Computed values

crystal & symmetry & functional & cell volume per atom [A^3/atom] \\
\hline
PtP₂S₆ & C2 & r2SCAN+rVV10 & 20.7 \\